DFT results

compound  symmetry  functional  result
CaZnSbH  R-3m  DD-r2SCANH  calculated minimum direct energy gap 2.339 eV
Mn6Ge  C2/m, no. 12  r2SCAN  net magnetization 0.00 Bohr magnetons per atom